First-principles data

r²SCAN predicts that Sr3Ca3GeO8 (space group C2/m) (+3% biaxial (001) strain at constant perpendicular cell length) has a lowest ω_opt(Γ) (< 0 if imaginary) of 61.53 cm⁻¹, an average ε∞ of 3.406 and a polarization-averaged long-wavelength refractive index of 1.846.

HSE gives Nb3Au2 (space group I4/mmm) ((001) in-plane biaxial strain of -2.4%) a lowest ω_opt(Γ) (< 0 if imaginary) of 95.63 cm⁻¹.

HSE gives Pb2HfOS3 (space group Immm) (cell parameters taken from Ba2HfOS3) a lowest ω_opt(Γ) (< 0 if imaginary) of -135.9 cm⁻¹.

r²SCAN gives K2TlVSe4 (space group I-42m) (uniaxial [001] strain of +2%, laterally clamped) a lowest ω_opt(Γ) (< 0 if imaginary) of 41.32 cm⁻¹.

vdW-DF2 predicts that NbAl (space group Fd-3m) has a lowest ω_opt(Γ) (< 0 if imaginary) of 187.3 cm⁻¹.

r²SCAN predicts that Pb2Nb2O7 (space group Cmc21) has a lowest ω_opt(Γ) (< 0 if imaginary) of 26.19 cm⁻¹.

r²SCAN gives CaH2CdO2Cl2 (space group P3m1) a lowest ω_opt(Γ) (< 0 if imaginary) of 50.54 cm⁻¹, an average ε∞ of 3.069, a polarization-averaged long-wavelength refractive index of 1.752 and a Δn (ne − no) of -0.044.

r²SCAN predicts that Na2GaI3 (space group Immm) has a lowest ω_opt(Γ) (< 0 if imaginary) of 36.28 cm⁻¹, an average ε∞ of 4.375 and a polarization-averaged long-wavelength refractive index of 2.092.

HSE predicts that BaCd2Sb (space group P4mm) has a lowest ω_opt(Γ) (< 0 if imaginary) of 41.73 cm⁻¹.

GGA-PBEsol predicts that ScGa2AlN4 (space group Cmmm) ((010) in-plane biaxial strain of +1%) has a lowest ω_opt(Γ) (< 0 if imaginary) of 132.9 cm⁻¹.

CHGNet 0.3.0+D3(BJ) (machine-learned potential) predicts that In3Ga3Sb2P4 (space group Cm) (+0.8% biaxial strain in the (001) plane) has a lowest ω_opt(Γ) (< 0 if imaginary) of 23.97 cm⁻¹.

GGA-PBEsol predicts that LaPdGe2Si (space group I4mm) ((100) in-plane biaxial strain of -2%) has a lowest ω_opt(Γ) (< 0 if imaginary) of 96.33 cm⁻¹.

r²SCAN predicts that Ca2MnO3 (space group Immm) has a lowest ω_opt(Γ) (< 0 if imaginary) of 176.5 cm⁻¹.

GGA-PBEsol predicts that Zn2AlNO2 (space group Cmc21) has a lowest ω_opt(Γ) (< 0 if imaginary) of 111.6 cm⁻¹, an average ε∞ of 4.576 and a polarization-averaged long-wavelength refractive index of 2.139.

MACE-MPA-0 (machine-learned potential) predicts that AuZn4 (space group I4/mmm) has a lowest ω_opt(Γ) (< 0 if imaginary) of 58.36 cm⁻¹.

GGA-PBEsol gives NbAuAl2 (space group P4/mmm) (+2% biaxial strain in the (100) plane) a lowest ω_opt(Γ) (< 0 if imaginary) of 71.67 cm⁻¹.